Cr3S4 [R-3] by SevenNet-0 (machine-learned potential) => conventional cell volume (hexagonal axes) 748.1 Å³, number of formula units Z 6
tetragonal AlFeV4 [P4/mcc] by GGA-PBE => conventional cell volume 165.6 Å³, number of formula units Z 2, volume per atom 13.80 Å³
rhombohedral Al3In4As4P3 [R3m] by GFN1-xTB (tight binding) => conventional cell volume (hexagonal axes, Z = 3) 1029 Å³
trigonal ZnMg5S2Te4 [P3m1] by AM05 => conventional cell volume (Z = 1) 354.5 Å³
orthorhombic Hf7B6CN2 [Cmmm] by r²SCAN => conventional cell volume 365.1 Å³, number of formula units Z 2, volume per atom 11.41 Å³
monoclinic Sn4AgAuNi2 [P2/m] by GGA-PBEsol => conventional cell volume (Z = 1) 154.0 Å³
hexagonal FeLu2Ge3 [P63/mmc] by GGA-PBE => conventional cell volume 451.7 Å³, number of atoms in the cell 24
Bi3Se3O [P63/m] by r²SCAN => conventional cell volume 399.7 Å³, number of formula units Z 2